DFT results

Ca$_5$Sn$_2$As$_6$ in #55, Co atom occupying a Sn lattice site by r²SCAN+rVV10 with HSE06 band edges → E$_{ZPL}$ (hole capture, initial charge -2) 0.44 eV, d$_{FC}$ (hole capture, initial charge state -2) 0.20 eV, average phonon energy for hole capture in charge state -2 22 meV, Huang–Rhys factor S (lower bound, hole capture, q = -2) 9.1, classical hole capture barrier from the configuration coordinate diagram (initial charge -2) 0.08 eV